Formula & Space group & Method & Energy above hull [meV/atom] & Cohesive energy [eV/atom] & Density [g/cm³] \\
\hline
CsAg2LaBr6 & C2/m & r2SCAN+rVV10 & 97 & 3.45 & 4.35 \\